First-principles data

β-OPb (Pbcm, No. 57), holes / r2SCAN with spin–orbit coupling / highest power factor over relaxation time (300 K): 21 ×10¹⁰ W/(m K² s) / highest power factor over relaxation time (600 K): 42 ×10¹⁰ W/(m K² s) / highest power factor over relaxation time (900 K): 54 ×10¹⁰ W/(m K² s)
TiCr2 (Fd-3m), +3.38% shear strain between [001] and [110] / HSE06 / lowest optical phonon at the zone centre (negative if imaginary): 240.4 cm⁻¹
CoC4O4·4H2O (C2/c) / r2SCAN+U+rVV10 and HSE06 / electronic permittivity: 2.63 / ionic permittivity: 3.59 / refractive index: 1.62 / birefringence: 0.266 / reflectance below the gap: 0.056 / electronic polarisability: 16.0 Å³ per formula unit
ErMoO4F (P21/c), S on F's site / r2SCAN with HSE06 band edges (remark: further charges may be stable) / zero phonon line (hole capture at charge -1): 3.13 eV / relaxation energy (hole capture at charge -1): 1.15 eV / mean phonon energy (hole capture at charge -1): 46 meV / lower bound on the Huang Rhys factor (hole capture at charge -1): 25.2 / classical barrier to nonradiative capture (hole capture at charge -1): 0.85 eV / emission peak if radiative (hole capture at charge -1): 1.98 eV
Bi3O6Y (R-3, No. 148) / r2SCAN / shear modulus: 33 GPa / Young's modulus: 82 GPa
KNaCdO2 (C2/c) / r2SCAN / rms displacement at 298 K (Cd, a): 0.111 Å / rms displacement at 298 K (Cd, b): 0.130 Å / rms displacement at 298 K (Cd, c): 0.134 Å / rms displacement at 298 K (O, a): 0.126 Å / rms displacement at 298 K (O, b): 0.150 Å / rms displacement at 298 K (O, c): 0.128 Å
W2Co21B6 (Fm-3m) / r2SCAN / states at Fermi level with spin-orbit coupling: 0.75 per eV per atom / cohesive energy with spin-orbit coupling: 5.29 eV/atom
Tl2La2PaS6 (C2/m) / r2SCAN+rVV10 / electron mass (at 16° from [10−1]): 2.4 m_e / electron mass (along b): 2.8 m_e / electron mass (at 12° from [101]): 8.2 m_e
CaY2TiO6 (R3) / r2SCAN / formation energy: -3.59 eV/atom
Al9Ni2Y3 (Immm, No. 71) / r2SCAN / plasma frequency: 3.74 eV / rms Fermi velocity: 5.12 ×10⁵ m/s / resistivity times mean free path: 19.2 ×10⁻¹⁶ Ω m² / lowest plasma frequency: 2.61 eV / highest plasma frequency: 4.22 eV / resistivity times mean free path along best axis: 15.6 ×10⁻¹⁶ Ω m²
WMnP2 (P63/mmc) / r2SCAN / colour CIELAB (L*): 74 / colour CIELAB (a*): 0.00 / colour CIELAB (b*): -1 / colour CIELAB (C*): 1
ThSi2 (I41/amd) / r2SCAN / density: 7.78 g/cm³ / energy above competing phases: 14 meV/atom / cohesive energy: 5.70 eV/atom / states at Fermi level: 0.68 per eV per atom [measured: density = 7.79 g/cm³ (α, tetragonal, theoretical (X-ray) density)]
N2S3Sm4 (C2/m, No. 12), electrons / HSE06 / Seebeck coefficient at 900 K (doping 1e+18 per cm³): -670 μV/K / Seebeck coefficient at 900 K (doping 1e+19 per cm³): -472 μV/K / Seebeck coefficient at 900 K (doping 1e+20 per cm³): -273 μV/K / Seebeck coefficient at 900 K (doping 1e+21 per cm³): -79 μV/K
PbZnTe2 (R3m), +2% biaxial strain in the (0001) plane, other dimensions held / r2SCAN+D3(BJ) / electron effective mass: 0.17 m_e
R-3m MgAl2Se4(0001) on P-3m1 Ge2Sb2Te5(0001) / r2SCAN+rVV10 / work of separation: 0.216 J/m² / shortest distance across: 3.71 Å / interface dipole: -0.0940 eV
Ag4Cl7Fr (Immm, No. 71) / r2SCAN+rVV10 / volume: 24.8 Å³/atom
AgMg6Ni2 (P-3m1, No. 164), on the lattice of Mg6Ir2Ag / MS2 / density of states within about 0.2 eV of the Fermi level: 0.457 states/eV per atom
MgZn2In (P4/mmm) / r2SCAN / field gradient Vzz (Mg): -0.07 ×10²¹ V/m² / field gradient's asymmetry (Mg): 0.00 / quadrupole coupling size (Mg): 0.356 MHz / highest NQR line (Mg): 0.107 MHz / field gradient Vzz (Zn): -0.38 ×10²¹ V/m² / field gradient's asymmetry (Zn): 0.55
Au3Pd4Sn2 (C2/m, No. 12) / r2SCAN / formation energy: -0.32 eV/atom
AcLiSi (P63/mmc, No. 194) / r2SCAN / states at the Fermi level per eV per atom of its element (Ac 6d): 0.16 / states at the Fermi level per eV per atom of its element (Ac 5f): 0.017 / states at the Fermi level per eV per atom of its element (Si 3p): 0.067
CoPtIrO6 (P-31c) / r2SCAN+U / site moments (Co): 2.54 μB / site moments (Pt): -0.11 μB / site moments (Ir): -0.94 μB / site moments (O): -0.18 μB
BaP2S8Ti (P-3, No. 147), +3% biaxial strain in the (0001) plane / vdW-DF-C09 / volume: 21.8 Å³/atom
Fe3NiSb12 (R-3, No. 148) / r2SCAN / electrons per atom (filled shells, Sb 5p): 3.3 / band centre from the Fermi level (filled shells, Sb 5p): -2.93 eV
CoEuGe3 (I4mm, No. 107) / r2SCAN / electrons per atom (filled shells, Eu 5d): 2.0 / band centre from the Fermi level (filled shells, Eu 5d): -3.72 eV / electrons per atom (filled shells, Eu 4f): 6.8 / band centre from the Fermi level (filled shells, Eu 4f): -0.42 eV / electrons per atom (filled shells, Co 3d): 8.0 / band centre from the Fermi level (filled shells, Co 3d): -1.74 eV
PdPtCu2 (Cmmm) / r2SCAN / states at the Fermi level per eV per atom of its element (Pd 4d): 0.48 / states at the Fermi level per eV per atom of its element (Pt 5d): 0.78 / states at the Fermi level per eV per atom of its element (Cu 3d): 0.32
(010)-oriented BaCrN2 surface (Cmce, No. 64) / RPBE / adsorption energy of O by RPBE: -0.411 eV
As2CdMg2 (I41/acd, No. 142) / r2SCAN / lattice thermal conductivity along a at 300 K by the Boltzmann equation in r2SCAN: 1.45 W/(m K) / lattice thermal conductivity along b at 300 K by the Boltzmann equation in r2SCAN: 1.45 W/(m K) / lattice thermal conductivity along c at 300 K by the Boltzmann equation in r2SCAN: 1.24 W/(m K) / free path beyond which half of the heat is carried at 300 K by the Boltzmann equation in r2SCAN: 111.7 nm / mean lattice thermal conductivity with one isotope of each element at 300 K by the Boltzmann equation in r2SCAN: 1.39 W/(m K) / share of the heat-carrying phonons' scattering that is by four-phonon collisions at 300 K by the Boltzmann equation in r2SCAN: 9.9 %
AmCl6Fr2 (I4/mmm, No. 139) / r2SCAN+rVV10 / energy above hull: 0.0 meV/atom / density: 5.06 g/cm³
K2Sc2Se6Sn (C2/m, No. 12) / r2SCAN+rVV10 shifted to the HSE06 gap / refractive index at long wavelengths: 2.53 / electronic permittivity: 6.42 / refractive index at 589 nm: 2.90 / birefringence at long wavelengths: 0.344 / birefringence at 589 nm: 0.651 / onset of direct absorption at 1 per μm: 1.82 eV
Mo2O11P2 (Pnma, No. 62), self-trapped hole / r2SCAN / trapping energy: 0.82 eV / level above valence band: 2.25 eV / distortion energy: 1.43 eV / hopping barrier: 0.45 eV
Cu4GaGd (Cmmm, No. 65) / r2SCAN / volume: 15.2 Å³/atom
Ba2LaNbO6 (C2/m, No. 12), O-site N, site 8j at 0.04 0.27 0.32, in the growth that favours it most / r2SCAN with HSE06 band edges (remark: further charges may be stable) / formation energy with Fermi level at valence band top (charge +3): -3.26 eV / formation energy with Fermi level at valence band top (charge +2): -1.70 eV / formation energy with Fermi level at valence band top (charge 0): 2.29 eV / formation energy with Fermi level at valence band top (charge -1): 4.11 eV